With PBEsol, we obtain for In2Ga5Bi7 (space group #160) a conventional cell volume (hexagonal axes) of 1405 Å³ and a number of formula units Z of 3.
Calculations on tetragonal PbTiO3 (space group P4mm) with PET-OMat-S (machine-learned potential) (remark: doubtful: it relaxed to a cell whose proportions differ from the given one's by over 8%) yield a conventional cell volume (Z = 1) of 70.17 Å³.
Calculations on Ge3Si (space group #115) with PBEsol yield a unit cell volume of 87.96 Å³, a number of formula units Z of 1 and a volume per atom of 21.99 Å³.
With r2SCAN+rVV10, we obtain for C13H14FNO2S2Si (space group #2) a volume of the unit cell of 737.8 Å³ and a number of formula units Z of 2.
Calculations on NiFeO(PO4) (space group C2/c) with PBE+U yield a volume of the conventional unit cell (32 atoms) of 362.6 Å³.
Calculations on Pb2SSe (space group I41/amd) with r2SCAN yield a unit cell volume of 449.3 Å³ and a number of formula units Z of 4.
With PET-OMat-S (machine-learned potential), we obtain for ZrHf3Si4 (space group Pmm2) a volume of the unit cell of 143.3 Å³, a number of formula units Z of 1 and a volume per atom of 17.91 Å³.
Calculations on BaZrSb2 (space group #166) with r2SCAN+rVV10 yield a volume of the unit cell (hexagonal axes, 12 atoms) of 386.2 Å³.
Calculations on Ta7Te12 (space group #12) with r2SCAN+rVV10 yield a conventional cell volume of 989.9 Å³, a number of formula units Z of 2 and a volume per atom of 26.05 Å³.
Calculations on Pd4Ni2SnGe2 (space group Pm) with MACE-MPA-0 (machine-learned potential) yield a unit-cell volume of 136.0 Å³, a number of formula units Z of 1 and a volume per atom of 15.11 Å³.
Calculations on Al2SiTe (space group I-42d) with r2SCANh yield a cell volume (16 atoms) of 420.6 Å³.
With PBEsol, we obtain for K2BaW2O8 (space group #166) a unit cell volume (hexagonal axes) of 668.0 Å³ and a number of formula units Z of 3.
With r2SCAN+D4, we obtain for Cd2SCl2 (space group P3m1) a volume of the conventional unit cell of 124.8 Å³ and a number of atoms in the cell of 5.
Calculations on NaTl2SbO6 (space group #146) with r2SCAN yield a unit cell volume (hexagonal axes, 30 atoms) of 400.8 Å³.
With r2SCAN+rVV10, we obtain for SnMo3SiN5 (space group #1) a conventional cell volume of 778.8 Å³ and a number of atoms in the cell of 60.
With LDA, we obtain for Hg2SeS (space group #1) a volume of the conventional unit cell (12 atoms) of 276.7 Å³.
With HSE06, we obtain for NaTl2InF6 (space group #225) a cell volume of 674.4 Å³ and a number of atoms in the cell of 40.
Calculations on Cu3NiO4 (space group #12) with r2SCAN+U yield a unit-cell volume of 169.0 Å³ and a number of atoms in the cell of 16.
With r2SCAN, we obtain for Ti3Ta3Al2 (space group #155) a conventional cell volume (hexagonal axes) of 406.6 Å³, a number of formula units Z of 3 and a volume per atom of 16.94 Å³.
With Stillinger-Weber (force field), we obtain for Hg5S4Te (space group #160) a volume of the unit cell (hexagonal axes) of 796.6 Å³, a number of formula units Z of 3 and a volume per atom of 26.55 Å³.
With rev-vdW-DF2, we obtain for Sn3TeS2 (space group #164) a conventional cell volume of 161.7 Å³ and a number of formula units Z of 1.
With PBE, we obtain for SnGeTe2 (space group #6) a cell volume of 124.7 Å³ and a number of formula units Z of 1.
With HSE06, we obtain for Ge2Pb7C (space group #160) a volume of the unit cell (hexagonal axes, 30 atoms) of 980.4 Å³.
With PBEsol, we obtain for Cs2ClBr (space group #123) a unit cell volume (4 atoms) of 143.6 Å³ and a volume per atom of 35.89 Å³.
Calculations on MgPt5As (space group #123) with vdW-DF-C09 yield a cell volume (Z = 1) of 111.2 Å³.
With PET-OMAD-S (machine-learned potential), we obtain for bismuth sulphide (space group #159) a cell volume (20 atoms) of 498.6 Å³.
With r2SCAN, we obtain for beryllium orthosilicate (space group #148) a conventional cell volume (hexagonal axes, Z = 18) of 1109 Å³.
Calculations on Li2LuScO4 (space group I-4m2) with r2SCAN yield a unit-cell volume (Z = 2) of 175.8 Å³ and a volume per atom of 10.99 Å³.
Calculations on Ge2SeTe (space group #8) with PBEsol yield a volume of the conventional unit cell of 192.1 Å³ and a number of formula units Z of 2.
With PET-OMAD-S (machine-learned potential), we obtain for Sc4GaN5 (space group #71) a volume of the conventional unit cell of 216.5 Å³ and a number of formula units Z of 2.
With r2SCAN, we obtain for CaPdPtIn5 (space group #44) a unit-cell volume (Z = 2) of 367.0 Å³ and a volume per atom of 22.94 Å³.
Calculations on Zr2TaIr (space group #131) with LDA yield a unit cell volume (Z = 2) of 143.1 Å³ and a volume per atom of 17.88 Å³.